| Crystal | Symmetry | Functional | Result |
|---|---|---|---|
| triclinic C36H36N2Si2 | P-1 | r2SCAN+rVV10 | N-site V_zz -10.5 ×10²¹ V/m²; η of the EFG at N 0.12; magnitude of e²qQ/h at the N site 5.17 MHz; N NQR frequency ν_NQR (highest line) 4.03 MHz; Si-site V_zz 2.59 ×10²¹ V/m²; η of the EFG at Si 0.16 |
| rhombohedral FrFe(SeO4)2 | R-3 | r2SCAN+U | energy above the convex hull 0.0 meV/atom; density 4.56 g/cc; spin-orbit-corrected formation energy per atom -1.232 eV atom⁻¹ |
| monoclinic Fe3GaB | C2/m | r2SCAN meta-GGA | magnitude of e²qQ/h at the B site 0.130 MHz; B NQR frequency ν_NQR (highest line) 0.071 MHz |
| monoclinic CrPSeS3 | C2/m | HSE06 hybrid DFT | calculated electronic band gap of a single layer 2.21 eV |